According to r2SCAN+U, RbFe2OCl5 (P-1) has a cell volume V of 483.5 Å³, a number of atoms in the cell of 18 and a volume per atom of 26.86 Å³.
According to PET-OMat-S (machine-learned potential), cubic perovskite NiSrO3 has a cell volume V (5 atoms) of 59.37 Å³.
According to r²SCAN, rhombohedral Sc (R-3m) has a cell volume V (hexagonal axes, 9 atoms) of 224.5 Å³.
At the SevenNet-0 (machine-learned potential) level, KRbLa2Sn4O12 (I4/mmm) shows a cell volume V of 557.6 Å³ and a number of atoms in the cell of 40.
According to r²SCAN, tetragonal ordered Ga0.75Al0.25P (I-42m) has a cell volume V of 325.4 Å³, a number of atoms in the cell of 16 and a volume per atom of 20.34 Å³.
According to r²SCAN, In3AlP4 (I-42m) has a cell volume V of 388.6 Å³, a number of formula units Z of 2 and a volume per atom of 24.29 Å³.
At the GGA-PBEsol level, tetragonal CoMnV2 (P4/mmm) shows a cell volume V (4 atoms) of 46.45 Å³ and a volume per atom of 11.61 Å³.
According to LDA, rhombohedral SnLi8O6 (R-3) has a cell volume V (hexagonal axes) of 385.7 Å³ and a number of atoms in the cell of 45.
According to r²SCAN, tetragonal ordered Ta0.2Nb0.8Mn (P4/mmm) has a cell volume V (10 atoms) of 141.9 Å³.
According to r²SCAN, trigonal GaInCu2O4 (P-3m1) has a cell volume V of 98.13 Å³ and a number of atoms in the cell of 8.
At the r2SCAN+rVV10 level, orthorhombic BiCs3O4 (Pmmn) shows a cell volume V of 409.4 Å³ and a number of atoms in the cell of 16.
According to r²SCAN, monoclinic Tl2F3 (C2/m) has a cell volume V (20 atoms) of 396.8 Å³.
At the PET-OMat-S (machine-learned potential) level, ScAuSnS4 (Imma) shows a cell volume V of 628.6 Å³ and a number of formula units Z of 4.
According to MS0, Sc3Si5 (P-62m) has a cell volume V (8 atoms) of 135.2 Å³.
At the TM level, PdTe5 (C2/m) shows a cell volume V (12 atoms) of 333.4 Å³.
At the PET-OMat-S (machine-learned potential) level, CoFe4Ni3 (C2) shows a cell volume V of 180.0 Å³, a number of formula units Z of 2 and a volume per atom of 11.25 Å³.
At the r²SCAN level, YCd4SbO4 (P4/mmm) shows a cell volume V of 178.8 Å³, a number of formula units Z of 1 and a volume per atom of 17.88 Å³.
At the r²SCAN level, trigonal Cd3HgS2Te2 (P3m1) shows a cell volume V of 241.6 Å³ and a number of formula units Z of 1.
According to PET-OMAD-S (machine-learned potential), tetragonal ZnBa2 (I4/mmm) has a cell volume V of 241.4 Å³ and a number of atoms in the cell of 6.
At the r²SCAN level, fcc YH2 shows a cell volume V of 140.6 Å³ and a number of atoms in the cell of 12.
According to GGA-PBEsol, ZnCdSeTe (Pmm2) has a cell volume V of 333.9 Å³, a number of atoms in the cell of 12 and a volume per atom of 27.83 Å³.
At the r²SCAN level, chalcopyrite LiInS2 (I-42d) shows a cell volume V (16 atoms) of 365.3 Å³.
At the HSEsol level, Zr6AlGaP (P-6) shows a cell volume V (9 atoms) of 177.0 Å³.
According to LDA, HgZnSe2 (R3m) has a cell volume V (hexagonal axes) of 298.1 Å³, a number of atoms in the cell of 12 and a volume per atom of 24.84 Å³.